Computed values

GGA-PBE gives SnF2 (P42/mnm) (remark: doubtful) a unit cell volume of 118.8 Å³ and a number of atoms in the cell of 6. r²SCAN predicts that tetragonal Hf<sub>2</sub>CrPt (No. 123) has a unit cell volume (Z = 1) of 69.00 Å³. rMS-RPBEl predicts that cubic LuRuZn<sub>4</sub> (No. 216) has a unit cell volume of 361.5 Å³ and a number of atoms in the cell of 24. r²SCAN gives 1T-LiVS<sub>2</sub> (remark: not the ground state) a unit cell volume of 63.77 Å³ and a number of formula units Z of 1.